DFT results

Crystal & Space group & Theory & Mean electron effective mass [m_e] \\
\hline
ordered Sc$_{0.5}$Al$_{0.5}$N & R3m & GGA-PBE & 1.77 \\